DFT results

AlLa3Ge (C2/m) was studied in r2SCAN meta-GGA, where its net magnetic moment μ equals 0.2 μ_B/atom.

SnRh5YP2 (P4/mmm) was studied in r2SCAN meta-GGA, where its Y 4d contribution to N(EF) in states per eV per Y atom equals 0.12, its Rh 4d contribution to N(EF) in states per eV per Rh atom equals 0.40, its Sn 5s contribution to N(EF) in states per eV per Sn atom equals 0.007, its Sn 5p contribution to N(EF) in states per eV per Sn atom equals 0.10 and its P 3p contribution to N(EF) in states per eV per P atom equals 0.093.

Within DD-RSH-CAM, a magnesium atom occupying a silicon lattice site in beta-Si3N4 (P6_3/m) (remark: further charges may be stable) is found to have a spectral width of the emission at room temperature (e⁻ capture, initial q = -1) of 0.74 eV.

PbSe (110) (Fm-3m) covered by Y2O3 (110) (Ia-3) was studied in r²SCAN+rVV10, where its interface separation energy equals 0.748 J/m², its shortest distance across the interface equals 2.26 Å and its interface dipole barrier equals -1.14 eV.

Within r2SCAN meta-GGA, PdLa2O4 (P4/ncc) is found to have an average net Bader charge per La atom of 2.13 e, an average net Bader charge per Pd atom of 0.72 e and an average net Bader charge per O atom of -1.25 e.

In2BaTe2S2 (Cccm) (T = 600 K) was studied in r²SCAN+rVV10, where its third-order anharmonic force in classically sampled thermal configurations as a percent of the harmonic force equals 28, its four-phonon scattering as a percentage of all scattering of heat-carrying phonons equals 22 and its tunnelling contribution as a percentage of thermal conductivity equals 18.

Within r2SCAN meta-GGA, Fe2Mg3Y2 (Cmmm) is found to have a formation enthalpy of 0.0 eV per atom.

Within vdW-DF-cx, NbSi4C5 (P3m1) is found to have an atomic volume of 11 A^3/atom.